Simulation summary

K₂GeCl₄F₂ (space group C2/m) by r2SCAN -> volume of the conventional unit cell 418.0 Å³, number of atoms in the cell 18
GdCsS₂ (space group P6₃/mmc) by MS-B86bl -> unit cell volume 245.1 Å³, number of atoms in the cell 8, volume per atom 30.64 Å³